Formula & Space group & Functional & Result \\
\hline
cubic AgTa$_{3}$ & Pm$\bar{3}$m & EAM (force field) & unit-cell volume 71.98 Å³; number of atoms in the cell 4; volume per atom 17.99 Å³ \\
SnHf2O6 & C222 & PBEsol & unit-cell volume 437.2 Å³; number of formula units Z 2 \\
beta-barium fluorozirconate & - & PET-MAD-S 1.6 (machine-learned potential) & unit-cell volume 478.8 Å³; number of atoms in the cell 32 \\
rhombohedral MnMgCl$_{4}$ & R$\bar{3}$m & r2SCAN+U+rVV10 & unit-cell volume (hexagonal axes) 404.8 Å³; number of formula units Z 3 \\
orthorhombic ordered Rb$_{0.5}$Na$_{0.5}$Mg$_{0.75}$Cd$_{0.25}$Bi & Fmm2 & r²SCAN & unit-cell volume (48 atoms) 1630 Å³ \\
AgCdPO4 & I-4 & optB88-vdW & unit-cell volume 223.2 Å³; number of formula units Z 2 \\
TaW2MoN4 & P3m1 & PBE & unit-cell volume (8 atoms) 82.94 Å³ \\
Ru2Co4NiPt & P2/m & PBE & unit-cell volume (Z = 1) 99.36 Å³ \\